{"compound": "shcherbinaite (V2O5)", "system": "positive charge carriers (holes)", "method": "HSE06 + SOC", "Seebeck coefficient at 600 K (doping 1e+18 per cm³) [μV/K]": 785, "Seebeck coefficient at 600 K (doping 1e+19 per cm³) [μV/K]": 587, "Seebeck coefficient at 600 K (doping 1e+20 per cm³) [μV/K]": 389, "Seebeck coefficient at 600 K (doping 1e+21 per cm³) [μV/K]": 200}
{"compound": "ordered Hg0.25Zn0.75S", "space_group": "Pmn21", "system": "positive charge carriers (holes)", "method": "HSE06 + SOC", "Seebeck coefficient at 600 K (doping 1e+18 per cm³) [μV/K]": 640, "Seebeck coefficient at 600 K (doping 1e+19 per cm³) [μV/K]": 443, "Seebeck coefficient at 600 K (doping 1e+20 per cm³) [μV/K]": 257, "Seebeck coefficient at 600 K (doping 1e+21 per cm³) [μV/K]": 111}
{"compound": "CuMgLaP2", "space_group": "P3m1", "system": "mobile electrons", "method": "r2SCAN + SOC", "remark": "The undoped crystal's own electrons and holes change the coefficient by 10 μV/K or more up to 10¹⁸ per cm³ at 600 K and up to 10¹⁹ at 900 K, and the second set's often at heavier doping and lower temperature too. Those values hang on the gap, and on giving electrons and holes the same relaxation time. r2SCAN usually makes a gap too narrow. HSE06 gives these bands a gap of 1.03 eV", "Seebeck coefficient at 600 K (doping 1e+18 per cm³) [μV/K]": -632, "Seebeck coefficient at 600 K (doping 1e+19 per cm³) [μV/K]": -456, "Seebeck coefficient at 600 K (doping 1e+20 per cm³) [μV/K]": -265, "Seebeck coefficient at 600 K (doping 1e+21 per cm³) [μV/K]": -114}
{"compound": "Cu2GeO3", "space_group": "Cc", "system": "electrons", "method": "HSE06 + SOC", "Seebeck coefficient at 600 K (doping 1e+18 per cm³) [μV/K]": -508, "Seebeck coefficient at 600 K (doping 1e+19 per cm³) [μV/K]": -312, "Seebeck coefficient at 600 K (doping 1e+20 per cm³) [μV/K]": -135}
{"compound": "Rb2CdO2", "space_group": "Pbcn", "system": "holes", "method": "r2SCAN + SOC", "remark": "The holes are so heavy that they may hop rather than move in bands, which the calculation assumes", "Seebeck coefficient at 600 K (doping 1e+18 per cm³) [μV/K]": 833, "Seebeck coefficient at 600 K (doping 1e+19 per cm³) [μV/K]": 634, "Seebeck coefficient at 600 K (doping 1e+20 per cm³) [μV/K]": 436, "Seebeck coefficient at 600 K (doping 1e+21 per cm³) [μV/K]": 239}
{"compound": "alpha-SnS", "system": "mobile electrons", "method": "r2SCAN + SOC", "remark": "The undoped crystal's own electrons and holes change the coefficient by 10 μV/K or more up to 10¹⁸ per cm³ at 600 K and up to 10¹⁹ at 900 K, and the second set's often at heavier doping and lower temperature too. Those values hang on the gap, and on giving electrons and holes the same relaxation time. r2SCAN usually makes a gap too narrow. HSE06 gives these bands a gap of 0.66 eV", "Seebeck coefficient at 600 K (doping 1e+18 per cm³) [μV/K]": -397, "Seebeck coefficient at 600 K (doping 1e+19 per cm³) [μV/K]": -247, "Seebeck coefficient at 600 K (doping 1e+20 per cm³) [μV/K]": -93}
{"compound": "half-Heusler NbIrGe", "space_group": "F-43m", "system": "holes", "method": "HSE06 + SOC", "Seebeck coefficient at 600 K (doping 1e+18 per cm³) [μV/K]": 734, "Seebeck coefficient at 600 K (doping 1e+19 per cm³) [μV/K]": 536, "Seebeck coefficient at 600 K (doping 1e+20 per cm³) [μV/K]": 342, "Seebeck coefficient at 600 K (doping 1e+21 per cm³) [μV/K]": 170}
{"compound": "RhPS4", "space_group": "P-1", "system": "electrons", "method": "HSE06 + SOC", "Seebeck coefficient at 600 K (doping 1e+18 per cm³) [μV/K]": -680, "Seebeck coefficient at 600 K (doping 1e+19 per cm³) [μV/K]": -482, "Seebeck coefficient at 600 K (doping 1e+20 per cm³) [μV/K]": -288, "Seebeck coefficient at 600 K (doping 1e+21 per cm³) [μV/K]": -123}
{"compound": "AgBa4Sb3O12", "space_group": "Im-3m", "system": "mobile electrons", "method": "r2SCAN + SOC", "remark": "The undoped crystal's own electrons and holes change the coefficient by 10 μV/K or more up to 10¹⁸ per cm³ at 600 K and up to 10¹⁹ at 900 K, and the second set's often at heavier doping and lower temperature too. Those values hang on the gap, and on giving electrons and holes the same relaxation time. r2SCAN usually makes a gap too narrow. HSE06 gives these bands a gap of 1.23 eV", "Seebeck coefficient at 600 K (doping 1e+18 per cm³) [μV/K]": -295, "Seebeck coefficient at 600 K (doping 1e+19 per cm³) [μV/K]": -218, "Seebeck coefficient at 600 K (doping 1e+20 per cm³) [μV/K]": -74}
{"compound": "Sc2O5Se", "space_group": "P21/c", "system": "positive charge carriers (holes)", "method": "r2SCAN + SOC", "remark": "The holes are so heavy that they may hop rather than move in bands, which the calculation assumes", "Seebeck coefficient at 600 K (doping 1e+18 per cm³) [μV/K]": 788, "Seebeck coefficient at 600 K (doping 1e+19 per cm³) [μV/K]": 590, "Seebeck coefficient at 600 K (doping 1e+20 per cm³) [μV/K]": 392, "Seebeck coefficient at 600 K (doping 1e+21 per cm³) [μV/K]": 202}
{"compound": "CaVF7", "space_group": "P21/m", "system": "electrons", "method": "HSE06 + SOC", "remark": "The electrons are so heavy that they may hop rather than move in bands, which the calculation assumes", "Seebeck coefficient at 600 K (doping 1e+18 per cm³) [μV/K]": -859, "Seebeck coefficient at 600 K (doping 1e+19 per cm³) [μV/K]": -660, "Seebeck coefficient at 600 K (doping 1e+20 per cm³) [μV/K]": -462, "Seebeck coefficient at 600 K (doping 1e+21 per cm³) [μV/K]": -263}